Simulation summary

crystal	space group	method	result
HfSb2	I4/mcm	DFT (r2SCAN)	unit cell volume (12 atoms) 286.7 Å³
Ir5ZnAl4	P4/mmm	DFT-PBEsol	unit-cell volume 133.4 Å³; number of atoms in the cell 10; volume per atom 13.34 Å³